Q: What does PBEsol give for PdNiAgIn2 (P3m1)?
A: The cell volume is 88.52 Å³, the number of formula units Z is 1 and the volume per atom is 17.70 Å³.

Task: estimate the PBEsol result for Mo₂BSn (#194).
Answer: cell volume 117.8 Å³ and number of formula units Z 2

Q: What does PBEsol give for Pb₂SnTiO₆ (#99)?
A: The cell volume V is 131.7 Å³ and the number of formula units Z is 1.

Task: estimate the PBEsol result for chalcopyrite AgAlS₂ (#122).
Answer: volume of the conventional unit cell 331.0 Å³ and number of atoms in the cell 16

Task: estimate the HSE06 result for YAs (#216).
Answer: unit cell volume (8 atoms) 268.8 Å³

Task: estimate the r2SCAN result for CaMg₃Te₄ (#215).
Answer: volume of the conventional unit cell 290.1 Å³ and number of formula units Z 1

Q: What does r2SCAN give for CaCu₃Ga₂Sb₂O₁₂ (#201)?
A: The volume of the unit cell (40 atoms) is 414.8 Å³ and the volume per atom is 10.37 Å³.

Q: What does PET-OMAD-S (machine-learned potential) give for PdTe₂ (#164)?
A: The cell volume (Z = 1) is 71.25 Å³ and the volume per atom is 23.75 Å³.

Task: estimate the HSE06 result for ZnIn2SnN4 (I-4).
Answer: volume of the unit cell (Z = 2) 231.2 Å³ and volume per atom 14.45 Å³

Task: estimate the MACE-MPA-0 (machine-learned potential) result for ScAlO3 (C2/m).
Answer: unit-cell volume (Z = 4) 231.2 Å³ and volume per atom 11.56 Å³

Task: estimate the PBEsol result for Hf₄CO (#65).
Answer: unit cell volume 185.7 Å³, number of atoms in the cell 12 and volume per atom 15.47 Å³

Q: What does HSEsol give for Nb₄Ir₄Ga₂BiSb (#82)?
A: The volume of the conventional unit cell is 447.3 Å³ and the number of atoms in the cell is 24.